DFT results

SG4 predicts that TiMo (I4/mmm, No. 139) has a cell volume (Z = 8) of 249.0 Å³.
r²SCAN predicts that Mn7Al2 (P42/mnm) has a cell volume V (Z = 2) of 253.8 Å³.
r2SCAN+rVV10 predicts that MgRh6GeAs3 (P-6m2) has a conventional cell volume (11 atoms) of 164.6 Å³.
OFR2 gives CdZn$_{3}$Se$_{3}$Te (Cm, No. 8) a unit cell volume of 401.6 Å³ and a number of formula units Z of 2.
r2SCAN+rVV10 predicts that Rb2VRu3As4 (P42/mcm) has a unit-cell volume (Z = 2) of 454.8 Å³.
r²SCAN predicts that NiPtAl$_{2}$ (P4/mmm, No. 123) has a unit cell volume (4 atoms) of 52.28 Å³ and a volume per atom of 13.07 Å³.
PET-OMat-S (machine-learned potential) gives Hg$_{4}$S$_{3}$Te (Pm, No. 6) a cell volume of 234.8 Å³ and a number of formula units Z of 1.
PET-MAD-S 1.6 (machine-learned potential) predicts that MgSnH$_{6}$ (P312, No. 149) has a volume of the unit cell (Z = 1) of 87.77 Å³.
r2SCAN+rVV10 predicts that LiSrAcS$_{3}$ (P2$_{1}$/m, No. 11) has a cell volume of 314.0 Å³ and a number of formula units Z of 2.
optPBE-vdW gives MgCd$_{3}$Te$_{4}$ (P2$_{1}$/m, No. 11) a unit cell volume of 466.1 Å³ and a number of formula units Z of 2.
r²SCAN gives orthorhombic-I zirconia (Pbca, No. 61) a volume of the conventional unit cell (24 atoms) of 271.2 Å³.
PBEsol predicts that BeCdSnPbP$_{4}$ (I$\bar{4}$, No. 82) has a unit-cell volume of 362.2 Å³ and a number of formula units Z of 2.
PET-OMAD-S (machine-learned potential) predicts that Y$_{4}$Al$_{3}$N$_{7}$ (R3m, No. 160) has a volume of the conventional unit cell (hexagonal axes, Z = 3) of 490.8 Å³.
MACE-MPA-0 (machine-learned potential) gives tetragonal Sr₂HfRuO₆ (I4/m) a unit cell volume of 265.4 Å³ and a number of atoms in the cell of 20.
PET-OMAD-S (machine-learned potential) gives CdCN$_{2}$ (cadmium cyanamide) (I$\bar{4}$2d, No. 122) a unit cell volume (Z = 8) of 529.9 Å³.
PET-OMAD-S (machine-learned potential) predicts that VW (Fd$\bar{3}$m, No. 227) has a volume of the conventional unit cell of 230.3 Å³ and a number of atoms in the cell of 16.
r²SCAN predicts that VWB (Pnma, No. 62) has a cell volume V of 134.5 Å³ and a number of atoms in the cell of 12.
PET-OMATPES (a learned potential that was trained on r2SCAN), at its own relaxed structure and not DFT's gives eta-AuSn$_{4}$ (Ccce, No. 68) a cell volume of 512.2 Å³, a number of atoms in the cell of 20 and a volume per atom of 25.61 Å³.
r²SCAN predicts that Sc$_{11}$Ru$_{4}$Sn$_{9}$ (Cmmm, No. 65) has a unit-cell volume of 990.2 Å³ and a number of formula units Z of 2.
LDA gives Al$_{3}$P$_{2}$Sb (Imm2, No. 44) a conventional cell volume (Z = 2) of 272.1 Å³.
r²SCAN gives Hf4CdC3 (P63/mmc) a unit-cell volume of 240.6 Å³ and a number of atoms in the cell of 16.
r²SCAN gives NaLi$_{2}$PS$_{4}$ (I$\bar{4}$2m, No. 121) a cell volume V (Z = 2) of 319.7 Å³ and a volume per atom of 19.98 Å³.
r²SCAN predicts that Ag2Cu2F7 (Fd-3m) has a unit cell volume of 1111 Å³ and a number of atoms in the cell of 88.
r²SCAN predicts that Li$_{4}$BeCl$_{6}$ (Cc, No. 9) has a conventional cell volume (44 atoms) of 892.8 Å³.